1. TiBaN2 (#64): DFT (r2SCAN) unit cell volume 569.3 Å³, number of atoms in the cell 32